DFT results

A S vacancy in Cu2In2Te3S [C2, monoclinic] was studied in r²SCAN+rVV10 with HSE06 band edges, where its acceptor level (0/1−) above Ev equals 0.99 eV and its acceptor level (0/1−) below Ec equals 0.01 eV.
Within PBE0, the Ga-C pair (Ga_i–C_O) in β-gallium(III) oxide [C2/m, monoclinic] is found to have a transition level (3+/1+) above Ev of 2.34 eV.
Within r²SCAN+rVV10 with HSE06 band edges, antisite Sb on the Si sublattice in CdSiSb2 [I-42d, tetragonal] (remark: further charges may be stable) is found to have a transition level (1+/1−) above Ev of 0.75 eV and a transition level (1+/1−) below Ec of 0.19 eV.
A Se vacancy in CuHgSeBr [Pmma, orthorhombic] was studied in DFT-HSE06 (remark: further charges may be stable), where its transition level (0/2−) above Ev equals 1.77 eV and its transition level (0/2−) below Ec equals 0.05 eV.
O-site C in cesium hydroxide [Pnma, orthorhombic] was studied in r²SCAN with HSE06 band edges (remark: further charges may be stable), where its double donor level (2+/1+) above Ev equals 3.19 eV, its double donor level (2+/1+) below Ec equals 2.23 eV, its donor level (1+/0) above Ev equals 3.62 eV, its donor level (1+/0) below Ec equals 1.81 eV, its acceptor level (0/1−) above Ev equals 4.20 eV and its acceptor level (0/1−) below Ec equals 1.23 eV.
Within DFT-HSE06, Se-site F in Rb3GePSe7 [P-1, triclinic] (atomic position 2i: 0.46, 0.08, 0.28) is found to have a donor level (1+/0) above Ev of 1.50 eV, a donor level (1+/0) below Ec of 1.00 eV, an acceptor level (0/1−) above Ev of 2.11 eV and an acceptor level (0/1−) below Ec of 0.39 eV.
A Si vacancy in Rb2Li2SiO4 [P-1, triclinic] was studied in r²SCAN with HSE06 band edges (remark: further charges may be stable), where its double donor level (2+/1+) above Ev equals 0.72 eV, its double donor level (2+/1+) below Ec equals 5.01 eV, its donor level (1+/0) above Ev equals 1.70 eV, its donor level (1+/0) below Ec equals 4.03 eV, its acceptor level (0/1−) above Ev equals 2.48 eV and its acceptor level (0/1−) below Ec equals 3.25 eV.
Sb-site C in KCdSb [P4/nmm, tetragonal] was studied in r²SCAN+rVV10 with HSE06 band edges, where its acceptor level (0/1−) above Ev equals 0.31 eV and its acceptor level (0/1−) below Ec equals 0.06 eV.
Within r²SCAN with HSE06 band edges, Zr on Tb's site in Tb3CuSiSe7 [P63] (remark: 4f levels left out) is found to have a donor level (1+/0) above Ev of 1.63 eV and a donor level (1+/0) below Ec of 0.73 eV.
Within r²SCAN with HSE06 band edges, Na-site Mg in NaRhZrO4 [Imma, orthorhombic] is found to have a donor level (1+/0) above Ev of 1.96 eV and a donor level (1+/0) below Ec of 1.12 eV.
Within r²SCAN with HSE06 band edges, Zn-site Al in CdZn3O4 [Pmn2_1, orthorhombic] (Wyckoff position 2a (0, 0.82, 0.5)) (remark: further charges may be stable) is found to have a donor level (1+/0) above Ev of 1.96 eV and a donor level (1+/0) below Ec of 0.02 eV.
Within r²SCAN+rVV10 with HSE06 band edges, Mg on Er's site in Cs2NaErCl6 [Fm-3m] (remark: further charges may be stable; 4f levels left out) is found to have an acceptor level (0/1−) above Ev of 2.03 eV and an acceptor level (0/1−) below Ec of 4.68 eV.
Within DFT-HSE06, Al-site Mg in Al4SbAs3 [P-43m, cubic] (remark: further charges may be stable) is found to have an acceptor level (0/1−) above Ev of 0.08 eV and an acceptor level (0/1−) below Ec of 1.28 eV.
Within r²SCAN with HSE06 band edges, an O vacancy in Lu2Ti4O11 [C2/c, monoclinic] (at (0.13, 0.2, 0.95), Wyckoff 8f) (remark: further charges may be stable) is found to have a double donor level (2+/1+) above Ev of 3.60 eV, a double donor level (2+/1+) below Ec of 1.21 eV, a donor level (1+/0) above Ev of 3.85 eV and a donor level (1+/0) below Ec of 0.95 eV.
Within DFT-HSE06, C on O's site in hexagonal La2O3 [P-3m1] (remark: the host may rearrange around C_O(+2)) is found to have a transition level (2+/0) above Ev of 3.00 eV and a transition level (2+/0) below Ec of 2.31 eV.
Cu-site Mg in SrCuScS3 [Cmcm, orthorhombic] was studied in DFT-HSE06, where its donor level (1+/0) above Ev equals 1.85 eV and its donor level (1+/0) below Ec equals 0.04 eV.